La3Ga6Si5Ge (space group R3) by BEEF-vdW (remark: doubtful: it includes the strain energy of another functional's geometry) -> energy of mixing from LaGa2Ge2 and LaGa2Si2 in the P-3m1 structure 0.167 meV/atom
Pb$_4$AsPCl$_2$ (space group No. 10) by HSE06 -> computed band gap with spin-orbit coupling 0.00 eV